SnRhRuY (space group F-43m) / DFT (r2SCAN) / interband ε2 (3 eV): 20 / interband ε2 (5 eV): 12
Ta2W (space group I4/mmm) / DFT (r2SCAN) / interband ε2 (3 eV): 18 / interband ε2 (5 eV): 17
Ag2ScCa (space group P4/mmm) / DFT (r2SCAN) / interband ε2 (3 eV): 5.2 / interband ε2 (5 eV): 4.6
GaRh4Sr2Sb3 (space group P-4m2) / DFT (r2SCAN) / interband ε2 (0.5 eV): 75 / interband ε2 (0.75 eV): 40 / interband ε2 (1 eV): 33 / interband ε2 (1.25 eV): 24 / interband ε2 (1.5 eV): 18 / interband ε2 (2 eV): 12